First-principles data

Compound	Space group	Method	Result
InLa$_{2}$	P6$_{3}$/mmc, #194	MACE-MPA-0 (machine-learned potential)	volume of the conventional unit cell 194.8 Å³; number of atoms in the cell 6
Ga$_{4}$PtLa	Cmcm, #63	r2SCAN	unit-cell volume (24 atoms) 464.9 Å³
LuRh(BO3)2	R-3	r2SCAN+rVV10	cell volume (hexagonal axes) 301.5 Å³; number of formula units Z 3
Ru$_{7}$Ag	Fm$\bar{3}$m, #225	MACE-MPA-0 (machine-learned potential)	unit cell volume 455.6 Å³; number of formula units Z 4; volume per atom 14.24 Å³